First-principles data

At the r²SCAN + SOC level, electron transport in B2KO6Sb (space group Cc) shows a highest power factor over relaxation time (300 K) of 3.3 ×10¹⁰ W/(m K² s), a highest power factor over relaxation time (600 K) of 9.1 ×10¹⁰ W/(m K² s) and a highest power factor over relaxation time (900 K) of 16 ×10¹⁰ W/(m K² s). At the MACE-MPA-0 (machine-learned potential) level, Ni2In (space group C2/m) shows a bulk modulus of 108 GPa. According to DFT-HSE06, SrCuSi (space group P63/mmc) has a calculated band gap of 0.00 eV. At the r²SCAN + SOC level, Hg5STe4 (space group R3m) (remark: The undoped crystal's own electrons and holes change the coefficient by 10 μV/K or more up to 10¹⁹ per cm³ at 300 K, up to 10²⁰ at 600 K and up to 10²⁰ at 900 K, and the second set's often at heavier doping and lower temperature too. Those values, of which some even have their sign reversed, hang on the gap, and on giving electrons and holes the same relaxation time. r2SCAN usually makes a gap too narrow) shows a undoped carriers of each sign (300 K) of 5.1e+18 per cm³, a undoped carriers of each sign (600 K) of 2.1e+19 per cm³ and a undoped carriers of each sign (900 K) of 4.3e+19 per cm³. According to r²SCAN+rVV10, the cubic CdTe(110)/hexagonal InGaO3(10-12) interface has a work of separation of 0.626 J/m², a shortest distance across of 2.18 Å and an interface dipole of -0.792 eV. At the r²SCAN+rVV10 level, Ag5PSe4Te2 (space group Amm2) shows a nearest neighbours (P–Se) of 2.22 Å, a nearest neighbours (Ag–Se) of 2.66 Å and a nearest neighbours (Ag–Te) of 2.76 Å. At the DFT-r2SCAN level, La2Co2CSi2 (space group C2/m) shows a calculated band gap of 0.00 eV. At the r²SCAN+rVV10 level, Cl2O2Pb2Zn (space group C2/m) shows a hole density of states mass of 1.2 m_e, an effective density of valence states at 300 K of 3.2e+19 per cm³ and a distance to the next valence band of 0.63 eV. At the LDA+U level, nickel carbodiimide (space group P-6m2) shows a net magnetic moment of 0.00 μB/atom. At the DFT-r2SCAN level, the GaP(001)/NbIr3 interface shows an interface energy of 0.47 J/m². At the r²SCAN+U level, Mg14NiVO16 (space group Pmmm) shows a mean electron effective mass of 22.00 m_e. According to DFT-r2SCAN, AsC4Ti6 (space group Cmcm) has a mean interband ε2 from 800 to 2500 nm of 32. At the DFT-r2SCAN level, a fluorine–fluorine defect pair (F_O–F_O) in wurtzite beryllium oxide (space group P6_3mc) (remark: F_O–F_O(-3) may not be converged) shows a transition level above valence band (-2/-3) of 7.67 eV. At the r²SCAN+rVV10 with HSE06 band edges level, I vacancy in Ba(OH)I (space group Pnma) shows a unpaired electrons (charge +1) of 0.00, a unpaired electrons (charge 0) of 1 and a unpaired electrons (charge -1) of 0.00. According to DFT-r2SCAN, a neutral oxygen vacancy defect (Vac_O) in nine-layer rhombohedral barium ruthenate (site 18h at 0.16 0.84 0.56, O-rich) has a unrelaxed formation energy of 3.66 eV and a change of net moment of 0.1 μB. At the DFT-r2SCAN level, CaPtY (space group Pnma) shows a density of 6.88 g/cm³, an energy above competing phases of 10 meV/atom, a cohesive energy of 4.88 eV/atom and a states at Fermi level of 0.84 per eV per atom. At the DFT-r2SCAN level, AlBiC2Sc4 (space group P-6m2) shows an absorption of a small sphere in water (400 to 700 nm) of 19 μm²/μm³ and an absorption of a small sphere in water (700 to 1350 nm) of 6.2 μm²/μm³. At the DFT-r2SCAN level, K2O6TeTh (space group Fm-3m) (at 600 K) shows a frequency below which heat is carried in 100 nm grains (50%) of 84 cm-1 and a frequency below which heat is carried in 100 nm grains (90%) of 180 cm-1. At the DFT-HSE06 level, tin disulfide (space group I4/mcm) shows a calculated band gap of 0.00 eV. Experiment gives SnS2 (CdI2 type, berndtite, P-3m1) a band gap of 2.2 eV. At the DFT-r2SCAN level, Fe6Ga6Yb (space group Immm) shows an elastic constant (C44) of 47.3 GPa, an elastic constant (C55) of 89.6 GPa and an elastic constant (C66) of 51.8 GPa. According to DFT-r2SCAN, Ba2F2Se2Zn (space group P-4m2) has a highest phonon frequency of 355 cm-1, a highest longitudinal phonon frequency at gamma of 355 cm-1, a mean phonon frequency of 150 cm-1, a Debye temperature of the mean phonon frequency of 287 K, a widest phonon gap of 0 cm-1 and a zero point energy of 27.8 meV/atom. At the r²SCAN + SOC level, Br2CdO2Sn2 (space group C2/m) shows a r2SCAN gap with the coupling of 2.32 eV. According to r²SCAN+U shifted to the HSE06 gap, MoNbO6Pa (space group P-31c) has a refractive index at 589 nm (across c) of 2.56 and a refractive index at 589 nm (along c) of 2.09. At the rVV10 level, Mo4S3SeTe4 (space group P3m1) (-1.6% biaxial strain in the (0001) plane) shows a lowest optical phonon at the zone centre (negative if imaginary) of 15.29 cm⁻¹.